First-principles data

With r²SCAN+U+rVV10, we obtain for Fe7Si3O10(OH)8 (space group P1) a volume of the unit cell (36 atoms) of 366.8 Å³.